DFT results

Crystal, Space group, Method, Result
Mg2Pt9Ni, #123, HSE06, volume of the conventional unit cell 176.3 Å³; number of atoms in the cell 12; volume per atom 14.69 Å³
AlIn2Se2P2, #12, MACE-MPA-0 (machine-learned potential), unit cell volume 313.6 Å³; number of atoms in the cell 14; volume per atom 22.40 Å³
LiAgF4, #36, r²SCAN+rVV10, unit-cell volume 289.4 Å³; number of atoms in the cell 24
zinc-blende ZnSe, -, PET-MAD-S 1.6 (machine-learned potential), cell volume 181.8 Å³; number of atoms in the cell 8
AuAlS2, P3m1, PBEsol, unit-cell volume 70.84 Å³; number of atoms in the cell 4
Ti6BC3, #38, PET-OMat-S (machine-learned potential), unit cell volume 218.2 Å³; number of atoms in the cell 20
BaCaZn2Ge2, #164, PBEsol, cell volume V 141.0 Å³; number of atoms in the cell 6
CdAl2GeN4, #121, N12, unit cell volume 182.6 Å³; number of formula units Z 2
MgS2, #166, WC, "cell volume (hexagonal axes, Z = 3) 187.1 Å³"
lanthanum copper oxyselenide, #129, r²SCAN+D3(BJ), unit cell volume (8 atoms) 142.1 Å³
Ba2SrSn3O9, #164, PBE, cell volume (Z = 1) 214.2 Å³; volume per atom 14.28 Å³
orthorhombic strontium hafnium oxide, #62, PBEsol, unit-cell volume (Z = 4) 268.3 Å³